{"formula": "monoclinic Sc₄SbTe₄", "sg": "C2/m, #12", "case": "-1% [001] uniaxial strain", "xc": "DFT-PBEsol", "density of states within about 0.2 eV of the Fermi level [states/eV per atom]": 0.301, "energy relative to the unstrained cell [meV/atom]": 0.507, "uniaxial stress, positive in tension [GPa]": -0.630}
{"formula": "CsGdCr2O8", "sg": "P-3m1", "xc": "DFT-r2SCAN", "nearest neighbours (Cr–O) [Å]": 1.60, "nearest neighbours (Gd–O) [Å]": 2.28, "nearest neighbours (Cs–O) [Å]": 3.26}
{"formula": "tetragonal KNaSn₂Bi₂", "sg": "P4mm, #99", "xc": "r2SCAN+SOC", "volume [Å³ per atom]": 38}
{"formula": "monoclinic Ho₄Ni₂InGe₄", "sg": "C2/m, #12", "xc": "DFT-r2SCAN", "interband ε2 (3 eV)": 15, "interband ε2 (5 eV)": 9.3}
{"formula": "triclinic Ni₂Mn₃Nb(PO₄)₆", "sg": "P1, #1", "xc": "r2SCAN+U", "mean Bader basin volume (Ni) [Å³]": 10.5, "mean Bader basin volume (Mn) [Å³]": 7.7, "mean Bader basin volume (Nb) [Å³]": 8.9, "mean Bader basin volume (P) [Å³]": 2.8, "mean Bader basin volume (O) [Å³]": 15.0}
{"formula": "tetragonal potassium hexabromostannate(IV)", "sg": "I4/m, #87", "xc": "LAK", "remark": "doubtful", "hole mass (harmonic mean over directions) [m_e]": 1.565}
{"formula": "monoclinic MnCoNi₂", "sg": "C2/m, #12", "xc": "PET-OMat-S (machine-learned potential)", "bulk modulus [GPa]": 135}
{"formula": "monoclinic MgY₂F₈", "sg": "C2/m, #12", "case": "+3% [010] uniaxial strain", "xc": "DFT-r2SCAN", "energy relative to the unstrained cell [meV/atom]": 6.664, "uniaxial stress, positive in tension [GPa]": 5.438}
{"formula": "CaAg3Al3", "sg": "P21/m", "xc": "DFT-r2SCAN", "unscreened plasma energy of free electrons [eV]": 5.05, "least unscreened plasma energy over polarisations [eV]": 4.37, "lowest plasmon [eV]": 11.80, "plasmonic quality −ε1/ε2 at 633 nm": 0.23, "sunlight absorbed by an opaque piece [%]": 32, "daylight through a 10 nm film [%]": 16}
{"formula": "Ni₃Si₀.₇₅Fe₀.₂₅", "sg": "Pm3̄m, #221", "case": "random solid solution", "xc": "DFT-r2SCAN", "mixing energy [meV/atom]": 19.6, "interaction parameter [eV per shared site]": 0.419, "net spin moment [μB/atom]": 0.41, "density [g/cm³]": 8.33, "volume above Vegard's law [%]": 0.1}
{"formula": "monoclinic In₁₆O₁₇", "sg": "Cm, #8", "case": "temperature: 300", "xc": "DFT-r2SCAN", "lattice thermal conductivity along c at 300 K by the Boltzmann equation in r2SCAN [W/(m K)]": 3.17}
{"formula": "Pb3HgSTe3", "sg": "Amm2", "xc": "DFT-HSE06", "formation energy [eV per atom]": -0.4}
{"formula": "monoclinic Cu₂Si", "sg": "Cm, #8", "xc": "DFT-r2SCAN", "nearest neighbours (Cu–Si) [Å]": 2.40}
{"formula": "orthorhombic MgNiGaO₄", "sg": "Imma, #74", "case": "biaxially strained by +0.5% in the (100) plane", "xc": "DFT-r2SCAN", "calculated band gap [eV]": 0.0}
{"formula": "tetragonal Tl₄WO₅", "sg": "I4, #79", "xc": "DD-PBE0", "calculated band gap [eV]": 2.7}
{"formula": "tetragonal Ba₂AgZn₄Ga₃", "sg": "P4̄m2, #115", "xc": "DFT-r2SCAN", "interband ε2 (0.5 eV)": 78, "interband ε2 (0.75 eV)": 47, "interband ε2 (1 eV)": 34, "interband ε2 (1.25 eV)": 25, "interband ε2 (1.5 eV)": 20, "interband ε2 (2 eV)": 20}
{"formula": "Sr3MoO6", "sg": "C2/m", "case": "electrons", "xc": "HSE06 with spin–orbit coupling", "highest power factor over relaxation time (300 K) [×10¹⁰ W/(m K² s)]": 15, "highest power factor over relaxation time (600 K) [×10¹⁰ W/(m K² s)]": 34, "highest power factor over relaxation time (900 K) [×10¹⁰ W/(m K² s)]": 44}
{"formula": "cubic Rh₆In₂C", "sg": "Fm3̄m, #225", "xc": "DFT-r2SCAN", "plasma frequency [eV]": 4.38, "rms Fermi velocity [×10⁵ m/s]": 3.89, "resistivity times mean free path [×10⁻¹⁶ Ω m²]": 10.6}
{"formula": "YNiZn11", "sg": "C2/m", "case": "(110) surface", "xc": "RPBE", "adsorption energy of whole N2 in RPBE [eV]": -0.30}
{"formula": "I41md NbAs(001) on Fm-3m Cu(110), fit 3", "xc": "r2SCAN+rVV10", "shortest distance across [Å]": 2.51}
{"formula": "SrMg2Ti2O7", "sg": "Imm2", "case": "-3% uniaxial strain along [100]", "xc": "RS-DDH", "calculated smallest direct gap [eV]": 5.261}
{"formula": "cubic NiCo₅Te₈", "sg": "F4̄3m, #216", "xc": "DFT-r2SCAN", "net spin moment (with spin-orbit coupling) [μB per formula unit]": 1.35}
{"formula": "tetragonal MoNi₅", "sg": "P4/mmm, #123", "xc": "DFT-PBEsol", "net magnetic moment [μB per atom]": 0.4}
{"formula": "orthorhombic La₂NiB₁₀", "sg": "Pbam, #55", "xc": "DFT-r2SCAN", "electrons per atom (filled shells, La 5d)": 1.8, "band centre from the Fermi level (filled shells, La 5d) [eV]": -4.14, "electrons per atom (filled shells, La 4f)": 0.2, "band centre from the Fermi level (filled shells, La 4f) [eV]": -2.46, "electrons per atom (filled shells, Ni 3d)": 8.6, "band centre from the Fermi level (filled shells, Ni 3d) [eV]": -2.84}